Computed values

Q: What does r2SCAN give for VW3N4 (space group P3m1)?
A: The net spin moment is 0.1 μB/atom.

Q: What does HSE06 give for Zn4Mn (space group Im-3m) (remark: not the ground state)?
A: The net spin moment is 0.0 μB/atom.

Task: estimate the HSE06 result for CoNiPt2 (space group P-1).
Answer: net spin moment 1.0 μB/atom

Q: What does LDA+SOC give for VMoSe2Te2 (space group P3m1)?
A: The net spin moment is 0.1 μB/atom.

Q: What does PBEsol give for SnMnTl2Te4 (space group I-42m)?
A: The net spin moment is 0.0 μB/atom.

Task: estimate the r2SCAN result for RuNi2CoLa8 (space group P2/m).
Answer: net spin moment 0.0 μB/atom

Q: What does HSE06 give for Ga3CuAs2Te2 (space group P-4m2)?
A: The net spin moment is 0.0 μB/atom.

Q: What does r2SCAN give for Sc8Te3 (space group C2/m)?
A: The net spin moment is 0.0 μB/atom.

Q: What does HSE06 give for Al2SeO6 (space group P42/mnm)?
A: The net spin moment is 0.0 μB/atom.

Task: estimate the r2SCAN result for Pt4U3 (space group R-3).
Answer: net spin moment 1.1 μB/atom

Q: What does r2SCAN+rVV10 give for C4H16ClN8NpO6 (space group C2/c)?
A: The net spin moment is 0.1 μB/atom.

Task: estimate the HSE06 result for Co3Mg16O19 (space group R-3).
Answer: net spin moment 0.0 μB/atom

Task: estimate the LDA result for FeRhIr4 (space group Amm2).
Answer: net spin moment 0.4 μB/atom

Task: estimate the r2SCAN result for Ga2InSr8 (space group Imm2).
Answer: net spin moment 0.1 μB/atom

Q: What does r2SCAN give for L12 PtFe3 (space group Pm-3m) (under biaxial strain of -3% in the (111) plane)?
A: The net spin moment is 2.3 μB/atom.
In experiments on unstrained PtFe3 (Cu3Au (L1_2) type, ordered, Pm-3m), the saturation moment per atom is 2.2 μB (extrapolated to 0 K, magnetization).

Q: What does r2SCAN give for Fe2TaTi (space group Fm-3m)?
A: The net spin moment is 0.3 μB/atom.

Task: estimate the MS-B86bl result for beta-cobalt tetraborate (opposite spins on successive (001) layers).
Answer: net spin moment 0.0 μB/atom

Task: estimate the r2SCAN result for InRuNiZr (space group F-43m).
Answer: net spin moment 0.2 μB/atom

Q: What does r2SCAN give for MnErGe (space group Pnma) (remark: 4f moments left out)?
A: The net spin moment is 0.0 μB/atom.

Q: What does r2SCAN+rVV10 give for C12H14CuN4O5 (space group C2)?
A: The net spin moment is 0.0 μB/atom.

Q: What does HSE12s give for MnTiTe4 (space group P-3m1)?
A: The net spin moment is 0.5 μB/atom.

Q: What does r2SCAN+rVV10 give for Sb4Te3Se3 (space group R3m)?
A: The net spin moment is 0.0 μB/atom.

Q: What does r2SCAN+rVV10 give for PuLi2Br6 (space group P-31c)?
A: The net spin moment is 0.4 μB/atom.

Task: estimate the PBEsol result for a (110) slab of GaCo4Sc5 (space group P4/mmm) (slab thickness = 6.6 Å).
Answer: net spin moment 0.0 μB/atom

Q: What does r2SCAN give for TiV2Ag2Se6 (space group P-31m)?
A: The net spin moment is 0.4 μB/atom.

Task: estimate the r2SCAN+rVV10 result for PuRb2I2Br4 (space group C2/m).
Answer: net spin moment 0.0 μB/atom

Q: What does r2SCAN+rVV10 give for C14H14CoN2O8 (space group P-1)?
A: The net spin moment is 0.0 μB/atom.

Task: estimate the r2SCAN+U result for W2CoLi2O8 (space group P-1).
Answer: net spin moment 0.0 μB/atom

Q: What does PBEsol give for Ag3Ni5 (space group Fmmm) (uniaxial strain ε = -1.2% along [100])?
A: The net spin moment is 0.3 μB/atom.

Task: estimate the r2SCAN+U result for Mn2VO7P (space group Cm).
Answer: net spin moment 0.9 μB/atom

Task: estimate the r2SCAN result for Rb4CePa3O12 (space group Im-3m).
Answer: net spin moment 0.0 μB/atom

Q: What does r2SCAN give for Sc4As3Se (space group I4/mmm)?
A: The net spin moment is 0.0 μB/atom.